Simulation summary

AuCuZn2 in Pmmn; HSE06; energy of formation -0.20 eV/atom
Li3YMn2Zr2N6 in Cm; r2SCAN; energy of formation -1.19 eV/atom
Cs3LiF4 in C2/m; r2SCAN; mean phonon frequency (Cs) 64 cm-1; mean phonon frequency (Li) 444 cm-1; mean phonon frequency (F) 180 cm-1
CaF2(110) (Fm-3m)/YFeO3(100) (Pnma) heterojunction; r2SCAN+rVV10 with HSE06 band edges; valence offset (film less substrate) -2.65 eV; conduction offset (film less substrate) 3.21 eV
CH10BN3 in I41/amd; r2SCAN; r2SCAN gap without the coupling 5.78 eV
Ca2SnSbN in P4/mmm; r2SCAN; colour CIELAB (L*) 77; colour CIELAB (a*) -2; colour CIELAB (b*) 5; colour CIELAB (C*) 5
Co2VIn in P4/mmm; r2SCAN; interband ε2 (0.5 eV) 24; interband ε2 (0.75 eV) 21; interband ε2 (1 eV) 31; interband ε2 (1.25 eV) 22; interband ε2 (1.5 eV) 25; interband ε2 (2 eV) 28
LaRhPdAu in Pmmm; r2SCAN; interband ε2 (0.5 eV) 3.1; interband ε2 (0.75 eV) 5.8; interband ε2 (1 eV) 9.2; interband ε2 (1.25 eV) 8.1; interband ε2 (1.5 eV) 11; interband ε2 (2 eV) 23
NbNi5 in P-62m; PET-OMat-S (machine-learned potential); volume 11.9 Å³/atom
CaCu2Ge2 in I4/mmm, (112) surface plane; r2SCAN; work function 4.32 eV
SnBi3 in Pmmn; r2SCAN+rVV10; plasma frequency 6.28 eV; rms Fermi velocity 10.6 ×10⁵ m/s; resistivity times mean free path 14.3 ×10⁻¹⁶ Ω m²; lowest plasma frequency 3.96 eV; highest plasma frequency 8.39 eV; resistivity times mean free path along best axis 9.06 ×10⁻¹⁶ Ω m²
MgV2Pd8 in C2/m; r2SCAN; states at the Fermi level per eV per atom of its element (V 3d) 1.89; states at the Fermi level per eV per atom of its element (Pd 4d) 0.41
CaCuP2O7 in P21/c, neutral Cu vacancy, Cu-rich; r2SCAN; unrelaxed formation energy 5.28 eV
Cr3Si-type Nb3Sb; r2SCAN; width of the hyperbolic range of photon energy 0.00 eV; chroma C* 3; lightness L* 80; redness a* -3; yellowness b* 1; least plasma energy over polarisations 2.43 eV
Ca2IrPt3Si4 in P-4m2; r2SCAN; shear modulus 67.6 GPa; Young's modulus 176 GPa; Poisson ratio 0.31; density 9.46 g/cm³; hydrostatic bulk modulus 151 GPa; universal anisotropy index 0.05
Ag2NiF6 in P42/mnm; r2SCAN; density 5.39 g/cm³; energy above competing phases 26 meV/atom; cohesive energy 3.35 eV/atom
Mo3Fe3C in Fd-3m; r2SCAN; states at the Fermi level per eV per atom of its element (Mo 4d) 1.07; states at the Fermi level per eV per atom of its element (Fe 3d) 0.58; states at the Fermi level per eV per atom of its element (C 2p) 0.15
La3MgAl2 in P-3m1; r2SCAN (remark: metallic, and in good metals electrons carry most of the heat); bulk over shear modulus 1.60; longitudinal sound speed 4.13 km/s; transverse sound speed 2.41 km/s; mean sound speed 2.67 km/s; Debye temperature 260 K; minimum lattice thermal conductivity 0.53 W/(m K)
lindgrenite (Cu3Mo2O8(OH)2); r2SCAN shifted to the HSE06 gap; refractive index at 589 nm (at 11° from c) 1.97; refractive index at 589 nm (at 29° from a) 2.00; refractive index at 589 nm (along b) 2.03; vs experimental value: refractive index 2.002 (lindgrenite, at 589 nm)
KZnPuTe3 in Cmcm; r2SCAN+rVV10 shifted to the HSE06 gap; refractive index at long wavelengths 2.54; electronic permittivity 6.44; refractive index at 589 nm 3.10; birefringence at long wavelengths 0.206; birefringence at 589 nm 0.961; onset of direct absorption at 1 per μm 1.95 eV
Pt6Cd3Ag in Pm; PET-MAD-S 1.6 (machine-learned potential); energy of formation -0.15 eV/atom
La3PrZr4O14 in R-3m; r2SCAN (remark: 4f levels left out); energy above hull 0.0 meV/atom; density 6.04 g/cm³
LuNb2Al4 in I4/mmm; r2SCAN; elastic constant C33 215.8 GPa; elastic constant C44 84.91 GPa; Poisson's ratio (Hill average) 0.223; longitudinal speed of sound in a polycrystal 6.175 km/s; transverse speed of sound in a polycrystal 3.689 km/s; elastic Debye temperature 462.6 K
C4H10N12O2 in Cc; r2SCAN+rVV10; energy of formation -0.01 eV/atom